- Sc₈Bi₇Se in No. 225: phonons alone in r2SCAN, at 300 K r2SCAN electron mean free path at 300 K 13.6 nm